DFT results

* Ti$_{3}$Mn$_{3}$SiAs$_{2}$ (P-62m): r²SCAN Ti 3d orbital occupancy per atom 3.0, occupied Ti 3d band centre relative to E$_{F}$ -2.26 eV, Mn 3d orbital occupancy per atom 5.8, occupied Mn 3d band centre relative to E$_{F}$ -2.95 eV, Si 3p orbital occupancy per atom 3.4, occupied Si 3p band centre relative to E$_{F}$ -4.01 eV
* FeNi$_{2}$PtN (P4/mmm): r²SCAN N 2p orbital occupancy per atom 4.4, occupied N 2p band centre relative to E$_{F}$ -6.45 eV
* ScHfRuCu (P4mm): r²SCAN Sc 3d orbital occupancy per atom 1.8, occupied Sc 3d band centre relative to E$_{F}$ -2.08 eV, Hf 5d orbital occupancy per atom 3.0, occupied Hf 5d band centre relative to E$_{F}$ -2.74 eV, Ru 4d orbital occupancy per atom 7.4, occupied Ru 4d band centre relative to E$_{F}$ -2.55 eV
* C$_{7}$H$_{13}$IO$_{5}$ (C2): r²SCAN+rVV10 I 5p orbital occupancy per atom 5.0, mean energy of the filled iodine 5p states measured from the valence band edge -1.35 eV
* Ca8IrAu2 (Cm): r²SCAN Ir 5d orbital occupancy per atom 8.9, occupied Ir 5d band centre relative to E$_{F}$ -2.12 eV, Au 5d orbital occupancy per atom 9.8, occupied Au 5d band centre relative to E$_{F}$ -4.82 eV
* C$_{19}$H$_{13}$ClN$_{2}$O$_{2}$ (P-1): r²SCAN+rVV10 N 2p orbital occupancy per atom 2.8, mean energy of the filled nitrogen 2p states measured from the valence band edge -6.03 eV, Cl 3p orbital occupancy per atom 5.1, mean energy of the filled chlorine 3p states measured from the valence band edge -4.15 eV
* PON$_{9}$ (P2$_{1}$/c): r²SCAN+rVV10 P 3p orbital occupancy per atom 1.5, mean energy of the filled phosphorus 3p states measured from the valence band edge -7.01 eV, O 2p orbital occupancy per atom 4.9, mean energy of the filled oxygen 2p states measured from the valence band edge -2.09 eV, N 2p orbital occupancy per atom 3.1, mean energy of the filled nitrogen 2p states measured from the valence band edge -4.42 eV
* C$_{10}$H$_{15}$Cl$_{2}$N$_{3}$Zn (P-1): r²SCAN+rVV10 C 2p orbital occupancy per atom 2.8, mean energy of the filled carbon 2p states measured from the valence band edge -5.24 eV, Cl 3p orbital occupancy per atom 5.7, mean energy of the filled chlorine 3p states measured from the valence band edge -1.26 eV
* WRh$_{5}$Ga$_{4}$ (P4/mmm): r²SCAN Ga 4p orbital occupancy per atom 2.1, occupied Ga 4p band centre relative to E$_{F}$ -4.76 eV
* K3LuAs2 (Ibam): r²SCAN+rVV10 K 3p orbital occupancy per atom 6.0, mean energy of the filled potassium 3p states measured from the valence band edge -14.62 eV, Lu 5d orbital occupancy per atom 2.0, Lu 4f orbital occupancy per atom 14, mean energy of the filled lutetium 4f states measured from the valence band edge -4.26 eV, As 4s orbital occupancy per atom 1.6
* Zr6MnFe (Amm2): r²SCAN Zr 4d orbital occupancy per atom 3.1, occupied Zr 4d band centre relative to E$_{F}$ -1.50 eV, Mn 3d orbital occupancy per atom 5.6, occupied Mn 3d band centre relative to E$_{F}$ -2.72 eV, Fe 3d orbital occupancy per atom 6.8, occupied Fe 3d band centre relative to E$_{F}$ -1.95 eV
* YCuAuIn (F-43m): r²SCAN In 5s orbital occupancy per atom 1.2, occupied In 5s band centre relative to E$_{F}$ -6.07 eV, In 5p orbital occupancy per atom 2.6, occupied In 5p band centre relative to E$_{F}$ -2.83 eV